Computed values

When SnPt2SrGe [P4/nmm, tetragonal] is calculated with DFT-r2SCAN, the interband ε2 (3 eV) is 5.8 and the interband ε2 (5 eV) is 6.6.

When Zn2NiTi [I4/mmm, tetragonal] is calculated with DFT-r2SCAN, the interband ε2 (3 eV) is 16 and the interband ε2 (5 eV) is 9.5.

We ran DFT-r2SCAN on inverse Heusler GaNiMn2 [F-43m, cubic] and found that its interband ε2 (0.5 eV) is 42, its interband ε2 (0.75 eV) is 25, its interband ε2 (1 eV) is 24, its interband ε2 (1.25 eV) is 26, its interband ε2 (1.5 eV) is 18 and its interband ε2 (2 eV) is 14.

When Pt2Ga [Pnma] is calculated with DFT-r2SCAN, the interband ε2 (3 eV) is 13 and the interband ε2 (5 eV) is 7.6.

When Sr3Pt2In3 [C2/m] is calculated with DFT-r2SCAN, the interband ε2 (3 eV) is 5.9 and the interband ε2 (5 eV) is 4.6.

When Ga2Ru2Y2C [C2/m, monoclinic] is calculated with DFT-r2SCAN, the interband ε2 (0.5 eV) is 32, the interband ε2 (0.75 eV) is 27, the interband ε2 (1 eV) is 22, the interband ε2 (1.25 eV) is 18, the interband ε2 (1.5 eV) is 20 and the interband ε2 (2 eV) is 20.

We ran DFT-r2SCAN on Lu5Si3C [P63/mcm, hexagonal] and found that its interband ε2 (0.5 eV) is 35, its interband ε2 (0.75 eV) is 21, its interband ε2 (1 eV) is 21, its interband ε2 (1.25 eV) is 30, its interband ε2 (1.5 eV) is 18 and its interband ε2 (2 eV) is 13.

We ran DFT-r2SCAN on In6Pd [P4/mmm, tetragonal] and found that its interband ε2 (3 eV) is 5.0 and its interband ε2 (5 eV) is 2.5.

When Ru5TaY2B2 [P4/mbm, tetragonal] is calculated with DFT-r2SCAN, the interband ε2 (0.5 eV) is 74, the interband ε2 (0.75 eV) is 46, the interband ε2 (1 eV) is 27, the interband ε2 (1.25 eV) is 16, the interband ε2 (1.5 eV) is 15 and the interband ε2 (2 eV) is 16.

When SnZn3Sb3 [R-3, rhombohedral] is calculated with r2SCAN+rVV10, the interband ε2 (3 eV) is 18 and the interband ε2 (5 eV) is 7.0.

When Al2InTi3 [P4/mmm, tetragonal] is calculated with DFT-r2SCAN, the interband ε2 (0.5 eV) is 41, the interband ε2 (0.75 eV) is 39, the interband ε2 (1 eV) is 26, the interband ε2 (1.25 eV) is 21, the interband ε2 (1.5 eV) is 19 and the interband ε2 (2 eV) is 17.

We ran DFT-r2SCAN on GaZn4Ag8 [C2/m, monoclinic] and found that its interband ε2 (0.5 eV) is 124, its interband ε2 (0.75 eV) is 42, its interband ε2 (1 eV) is 20, its interband ε2 (1.25 eV) is 14, its interband ε2 (1.5 eV) is 13 and its interband ε2 (2 eV) is 11.

When LaNiCuGa2 [P4/nmm] is calculated with DFT-r2SCAN, the interband ε2 (3 eV) is 9.9 and the interband ε2 (5 eV) is 8.4.

When Cu4Ca4Si3 [Cmcm, orthorhombic] is calculated with DFT-r2SCAN, the interband ε2 (3 eV) is 8.3 and the interband ε2 (5 eV) is 6.6.

When AlBC [P-6m2] is calculated with DFT-r2SCAN, the interband ε2 (3 eV) is 25 and the interband ε2 (5 eV) is 7.8.

When Pd3Ge [Cmcm, orthorhombic] is calculated with DFT-r2SCAN, the interband ε2 (0.5 eV) is 43, the interband ε2 (0.75 eV) is 32, the interband ε2 (1 eV) is 32, the interband ε2 (1.25 eV) is 29, the interband ε2 (1.5 eV) is 22 and the interband ε2 (2 eV) is 15.